First-principles data

crystal; symmetry; system; method; remark; formation energy [eV]
Pb₃Sn₂SSe₄; I4/mmm; neutral lead on the tin site, pure-element reservoirs, 30-atom supercell; vdW-DF-cx; doubtful: it includes the strain energy of another functional's geometry; -0.2
LiCr2TiSe6; P-3m1; neutral Se vacancy, site 2d at 1/3 2/3 0.1, Se-rich; r2SCAN+rVV10; -; 1.7
Ba₂Ru₇O₁₈; P-1; neutral oxygen vacancy, 2i site at (0.32, 0.51, 0.49), O-rich conditions; DFT (r2SCAN); -; 3.1
Mg₄La₃; I4/mmm; neutral lanthanum vacancy (next to 8 La and 4 Mg), 35-site supercell, μ_La at the La-rich limit; DFT (r2SCAN); -; 1.4